Simulation summary

When HfGa2Al3 (P-4m2) is calculated with r²SCAN, the ε$_2$ at 0.5 eV excluding the intraband (Drude) term is 83, the ε$_2$ at 0.75 eV excluding the intraband (Drude) term is 32, the ε$_2$ at 1 eV excluding the intraband (Drude) term is 22, the ε$_2$ at 1.25 eV excluding the intraband (Drude) term is 23, the ε$_2$ at 1.5 eV excluding the intraband (Drude) term is 31 and the ε$_2$ at 2 eV excluding the intraband (Drude) term is 32.